CdCu2Zn4 (No. 139) by vdW-DF2 -> cell volume (14 atoms) 246.8 Å³
Ni5ZnGa4 (No. 123) by DFT (r2SCAN) -> cell volume 118.5 Å³, number of atoms in the cell 10
Ba3Cd2Zn4O9 (No. 12) by DFT (LDA) -> cell volume (36 atoms) 486.7 Å³
LaY2Pt (No. 62) by DFT (r2SCAN) -> cell volume 475.2 Å³, number of formula units Z 4
MgAl2O4 spinel (No. 227) by r2SCAN+U -> cell volume (Z = 8) 528.6 Å³
CuAgHgSnS4 (No. 82) by DFT (r2SCAN) -> cell volume (16 atoms) 366.8 Å³, volume per atom 22.93 Å³
Bi2O2(SO4) (C2/c) by r2SCAN+rVV10 -> cell volume (36 atoms) 464.8 Å³
LiDyS2 (R-3m) by PET-OMat-S (machine-learned potential) -> cell volume (hexagonal axes, Z = 3) 244.9 Å³
La2BCl (No. 166) by MACE-MPA-0 (machine-learned potential) -> cell volume (hexagonal axes) 310.1 Å³, number of formula units Z 3, volume per atom 25.84 Å³
SrCaSn (No. 216) by DFT-PBEsol -> cell volume 457.2 Å³, number of atoms in the cell 12
CdSiN2 (No. 156) by DFT-PBE -> cell volume (Z = 1) 50.00 Å³
Bi7SbSe12 (No. 6) by HSE06+D3(BJ) -> cell volume 527.5 Å³, number of formula units Z 1, volume per atom 26.38 Å³